DFT results

[RPA+ on r2SCAN's orbitals] Sc2O3, Sc migration by the vacancy mechanism, bixbyite, charge -3 (remark: not checked against measurements): hopping barrier ΔE_m for the shortest site-to-site jump (3.24 Å) = 2.91 eV